Calculated properties

We ran r²SCAN on O$_4$SiZn$_2$-II and found that its electron mass (in the ab plane) is 0.36 m_e and its electron mass (along c) is 0.38 m_e. When F$_5$Sb (space group C2/c) is calculated with r2SCAN+rVV10, the electron mass (along c) is 0.73 m_e, the electron mass (normal to the bc plane) is 0.90 m_e and the electron mass (along b) is 0.92 m_e. We ran r²SCAN on Ge$_3$Li$_3$P$_7$ (space group P2$_1$/m) and found that its electron mass (at 4° from a) is 0.22 m_e, its electron mass (along b) is 0.47 m_e and its electron mass (at 4° from the normal to the ab plane) is 0.84 m_e. We ran r2SCAN+rVV10 on Rb2Cd2InCl7 (space group I4/mmm) and found that its electron mass (in the ab plane) is 0.36 m_e and its electron mass (along c) is 1.9 m_e.